DFT results

## tetragonal Mn6GaGe (P4/mmm), +1% biaxial strain parallel to (100)
r²SCAN results
V/N: 13.5 Å³/atom

## NaCeON (R-3m)
r²SCAN results
r2SCAN-calculated gap in the absence of spin-orbit effects: 1.26 eV

## monoclinic C11H16Cl4 (P21)
r2SCAN+rVV10 shifted to the HSE06 gap results
absorption threshold for vertical transitions at α = 1 μm⁻¹: 4.79 eV
theoretical absorption onset relative to the band gap: 0.02 eV
absorption threshold for vertical transitions at α = 10 μm⁻¹: 5.10 eV
direct absorption coefficient at 589 nm: 0.00 per μm
ideal solar cell efficiency η (thickness L = 0.5 μm, direct absorption): 0.0 %

## SrAg2Zn (R-3m)
WC results
density of states N(E) averaged over approximately EF ± 0.2 eV: 0.440 states/eV per atom
average vF: 7.695 10⁵ m/s